## Br8 Co2 Ir1 (P-1)
r2SCAN+U+rVV10 results
closest Ir–Br contact distance: 2.46 Å
closest Co–Br contact distance: 2.50 Å

## Li3 N4 O12 Tl1 (R32)
r2SCAN+SOC results
r2SCAN band gap with spin-orbit coupling: 3.37 eV

## ordered Zr0.5Ti0.5GeO4 (I-4), (001) plane strained biaxially by +1.2%
DFT (PBEsol) results
mean atomic volume: 10 Å^3/atom

## Bi2 Fe1 O6 Ti1 (P21/c)
r2SCAN+U results
Ti-site Vzz: 1.21 ×10²¹ V/m²
EFG asymmetry parameter η at the Ti site: 0.40
Ti quadrupolar coupling constant CQ (absolute value): 7.20 MHz
highest-frequency Ti NQR line: 1.52 MHz